DFT results

[r2SCAN+rVV10] Rb3Mg2I2Br5 [I4/mmm]: enthalpy of formation = -1.77 eV/atom
[r2SCAN+rVV10] C12H12BrPS [P-1, no. 2]: enthalpy of formation = -0.01 eV/atom
[r2SCAN+D3] Heusler Ru2HfSn: enthalpy of formation = -0.72 eV/atom
[r2SCAN] RbInZrF6 [P-31c, no. 163]: enthalpy of formation = -3.32 eV/atom
[RPA@r2SCAN] SrCaO2 [I4_1/amd, no. 141]: enthalpy of formation = -3.11 eV/atom
[r2SCAN] Zr7VPd16Ga8 [Fm-3m, no. 225], nonmagnetic calculation: enthalpy of formation = -0.70 eV/atom
[LDA] LiScAuAl [F-43m, no. 216]: enthalpy of formation = -0.75 eV/atom
[r2SCAN] TiIrO4 [P2_1/c, no. 14]: enthalpy of formation = -2.11 eV/atom
[r2SCAN] C14 Laves phase TmTc2: enthalpy of formation = -0.28 eV/atom
[r2SCAN+U] CaCu3V4O12 [R-3, no. 148]: enthalpy of formation = -2.11 eV/atom
[r2SCAN+D3(BJ)-ATM] barium yttrium oxide [Fd-3m, no. 227]: enthalpy of formation = -3.60 eV/atom
[PBEsol] yttrium diselenide [Immm, no. 71]: enthalpy of formation = -1.60 eV/atom